Ge/Si0.96875Ge0.03125 on Si0.75Ge0.25(001) by HSE06 + spin-orbit coupling -> CBO (Si0.96875Ge0.03125 − Ge) -0.527 eV, VBO (Ge − Si0.96875Ge0.03125) 0.914 eV, calculated bandgap of Ge 0.583 eV, calculated bandgap of Si0.96875Ge0.03125 0.970 eV
In0.8125Ga0.1875As/In0.5Al0.375Ga0.125As heterostructure on a (001) InP substrate by HSE06 + spin-orbit coupling -> CBO (In0.5Al0.375Ga0.125As − In0.8125Ga0.1875As) 0.483 eV, VBO (In0.8125Ga0.1875As − In0.5Al0.375Ga0.125As) 0.290 eV, calculated bandgap of In0.8125Ga0.1875As 0.421 eV, calculated bandgap of In0.5Al0.375Ga0.125As 1.19 eV